Simulation summary

We ran PBEsol on Si: silicon with 2 C and 1 Ni added, and 1 Si removed, structure 217e10 and found that its energy from the start is -0.39 eV.
When HfO2: monoclinic HfO2 with 1 C and 1 F added, and 3 O removed, in charge state −1, structure b04db1 is calculated with PBEsol, the energy from the start is -0.67 eV.